Calculated properties

Crystal	Space group	Method	Result	experiment
MFM-300(V) (C16H8O10V2)	-	r²SCAN+rVV10	energy above hull 175 meV/atom; cohesive energy 5.76 eV/atom; density 1.11 g/cm³	-
triclinic C12H9AgN4O3	P-1	r²SCAN+rVV10	energy above hull 345 meV/atom; cohesive energy 5.05 eV/atom; density 2.09 g/cm³	-
tetragonal AlCo2Ta2Sb	I-42d	r²SCAN	energy above hull 51 meV/atom; cohesive energy 5.60 eV/atom; density 10.61 g/cm³; formation energy with spin-orbit coupling -0.346 eV/atom	-
triclinic TiFeTlS3	P-1	r²SCAN	energy above hull 0.0 meV/atom; cohesive energy 4.40 eV/atom; density 5.28 g/cm³; formation energy with spin-orbit coupling -0.986 eV/atom	-
trigonal Sr6N3Br2Cl	P-3m1	r²SCAN	energy above hull 0.0 meV/atom; cohesive energy 4.00 eV/atom; density 4.39 g/cm³	-
rhombohedral VMg3I8	R-3m	r²SCAN+U+rVV10	energy above hull 1 meV/atom; density 4.64 g/cm³; formation energy with spin-orbit coupling -1.092 eV/atom	-
monoclinic AcAsO3	P21/m	r²SCAN	energy above hull 0.0 meV/atom; cohesive energy 5.69 eV/atom; density 7.58 g/cm³; formation energy with spin-orbit coupling -2.705 eV/atom	-
orthorhombic InLiCs2P2	Ibam	r²SCAN+rVV10	energy above hull 0.0 meV/atom; cohesive energy 2.81 eV/atom; density 4.33 g/cm³	-
monoclinic C12H18Al2Cl6S2	C2/c	r²SCAN+rVV10	energy above hull 57 meV/atom; cohesive energy 4.36 eV/atom; density 1.59 g/cm³	-
hexagonal YN	P63/mmc	r²SCAN	energy above hull 105 meV/atom; cohesive energy 6.31 eV/atom; density 4.98 g/cm³	YN (Fm-3m): cohesive energy = 1197 kJ/mol, or 6.203 eV per atom (heats of formation); YN (phase not stated): density = 5.9 g/cm³ (theoretical density, cubic)
pyroxene MnCaGe2O6	-	r²SCAN+U	energy above hull 0.0 meV/atom; density 4.50 g/cm³	-
monoclinic CrTlO4F	C2/m	r²SCAN	energy above hull 39 meV/atom; cohesive energy 4.08 eV/atom; density 4.91 g/cm³; formation energy with spin-orbit coupling -1.515 eV/atom	-
triclinic C12H8Br2CuN2O5	P-1	r²SCAN+rVV10	energy above hull 265 meV/atom; cohesive energy 5.06 eV/atom; density 2.41 g/cm³	-
monoclinic MgPtCm2O6	P21/c	r²SCAN	energy above hull 0.0 meV/atom; cohesive energy 5.82 eV/atom; density 11.11 g/cm³; net moment 0.00 μB per formula unit; formation energy with spin-orbit coupling -2.616 eV/atom	-
orthorhombic VLiCs2S4	Fddd	r²SCAN+rVV10	energy above hull 0.0 meV/atom; cohesive energy 3.97 eV/atom; density 3.13 g/cm³	-
monoclinic AmGeF7	P21	r²SCAN	energy above hull 0.0 meV/atom; cohesive energy 4.64 eV/atom; density 5.75 g/cm³; formation energy with spin-orbit coupling -3.277 eV/atom	-
Na3CrH7	Cm	r²SCAN	energy above hull 34 meV/atom; cohesive energy 2.30 eV/atom; density 1.90 g/cm³	-
double perovskite InNaCs2Cl6	-	r²SCAN+rVV10	energy above hull 0.0 meV/atom; cohesive energy 3.37 eV/atom; density 3.57 g/cm³	-
orthorhombic Ra3Na4Sb4	Immm	r²SCAN+rVV10	energy above hull 0.0 meV/atom; cohesive energy 2.79 eV/atom; density 5.55 g/cm³; formation energy with spin-orbit coupling -0.911 eV/atom	-
orthorhombic ZrCuRbTeSe2	Cmcm	r²SCAN+rVV10	energy above hull 18 meV/atom; cohesive energy 4.33 eV/atom; density 5.28 g/cm³; formation energy with spin-orbit coupling -1.181 eV/atom	-
MnSiO3	I41/a	r²SCAN+U	energy above hull 63 meV/atom; density 4.31 g/cm³	density = 4.32 g/cm³ (tetragonal garnet)
monoclinic CH8N3O3P	P21	r²SCAN+rVV10	energy above hull 74 meV/atom; cohesive energy 4.13 eV/atom; density 1.65 g/cm³	-
monoclinic CeLiKSe3	P21/m	r²SCAN+rVV10	energy above hull 47 meV/atom; cohesive energy 4.17 eV/atom; density 4.12 g/cm³	-
Rb2NaU2O7	Cmcm	r²SCAN+U	energy above hull 66 meV/atom; density 6.19 g/cm³	-
monoclinic C7H7BrO	P21	r²SCAN+rVV10	energy above hull 193 meV/atom; cohesive energy 4.81 eV/atom; density 1.85 g/cm³	-
triclinic ordered KFeSe0.5S1.5	P1	r²SCAN+rVV10	energy above hull 1 meV/atom; cohesive energy 3.95 eV/atom; density 3.04 g/cm³	-
rhombohedral YO3H3	R-3	r²SCAN	energy above hull 19 meV/atom; cohesive energy 4.89 eV/atom; density 3.22 g/cm³	YO3H3 (hexagonal, P63/m): density = 3.81 g/cm³
monoclinic ordered LiGe0.5Si0.5VO5	Pm	r²SCAN	energy above hull 51 meV/atom; cohesive energy 5.53 eV/atom; density 3.36 g/cm³	-
trigonal ScFeAg2O4	P-3m1	r²SCAN+U	energy above hull 13 meV/atom; density 6.01 g/cm³	-
CsRb2SbSe4	I-4	r²SCAN+rVV10	energy above hull 106 meV/atom; cohesive energy 2.95 eV/atom; density 3.68 g/cm³; formation energy with spin-orbit coupling -0.942 eV/atom	-
rhombohedral PuCsSe2	R-3m	r²SCAN+rVV10	energy above hull 0.0 meV/atom; cohesive energy 4.30 eV/atom; density 6.58 g/cm³; formation energy with spin-orbit coupling -1.810 eV/atom	-
triclinic C10H8O2	P-1	r²SCAN+rVV10	energy above hull 345 meV/atom; cohesive energy 5.11 eV/atom; density 1.44 g/cm³	-